With r2SCAN meta-GGA, we obtain for O$_4$PdRe in P2$_1$/c, No. 14 a volume of the conventional unit cell (Z = 2) of 133.0 Å³.
With MACE-MPA-0 (machine-learned potential), we obtain for Nb2SeS in P-6m2 a volume of the conventional unit cell (4 atoms) of 66.48 Å³.
With GFN1-xTB (tight binding), we obtain for Co2Ni2AlSi7 in Fmm2 a volume of the conventional unit cell (48 atoms) of 697.1 Å³.
With GGA-PBE, we obtain for Ge$_7$SiSn$_2$ in R3m, No. 160 a volume of the conventional unit cell (hexagonal axes) of 776.6 Å³ and a number of formula units Z of 3.
Calculations on cubic CTi$_2$ with r2SCAN meta-GGA yield a volume of the conventional unit cell (48 atoms) of 640.8 Å³.
With revTPSS, we obtain for CdN$_2$Zr in R$\bar{3}$m, No. 166 a volume of the conventional unit cell (hexagonal axes) of 155.1 Å³ and a number of formula units Z of 3.
With r2SCAN-L, we obtain for Hf$_4$Ir$_4$MoW$_3$Zr$_4$ in P$\bar{4}$3m, No. 215 a volume of the conventional unit cell (16 atoms) of 286.9 Å³ and a volume per atom of 17.93 Å³.
With r2SCAN meta-GGA, we obtain for Ca$_4$CuRh in C2/c, No. 15 a volume of the conventional unit cell of 674.2 Å³, a number of formula units Z of 4 and a volume per atom of 28.09 Å³.
Calculations on Hf$_3$O$_2$Sn in C2/m, No. 12 with SevenNet-0 (machine-learned potential) yield a volume of the conventional unit cell (Z = 4) of 380.4 Å³.
With PET-OMAD-S (machine-learned potential), we obtain for Al$_2$CuNi in Fm$\bar{3}$m, No. 225 a volume of the conventional unit cell of 195.7 Å³, a number of formula units Z of 4 and a volume per atom of 12.23 Å³.
With SevenNet-l3i5 (machine-learned potential), we obtain for GeNa$_4$O$_2$S$_4$Si in Cm, No. 8 a volume of the conventional unit cell (24 atoms) of 510.3 Å³ and a volume per atom of 21.26 Å³.
With GGA-PBEsol, we obtain for N$_{16}$O$_9$WZr$_{15}$ in R3, No. 146 a volume of the conventional unit cell (hexagonal axes, 123 atoms) of 1536 Å³.